Compound, Symmetry, Functional, Result
Al1 Ta4 W3, "Pmmm, orthorhombic", hybrid DFT (HSE06), volume of the unit cell 134.3 Å³; number of formula units Z 1
Ag1 Al2 Au1 La8, "I4/mmm, tetragonal", DFT (PBEsol), volume of the unit cell (24 atoms) 673.1 Å³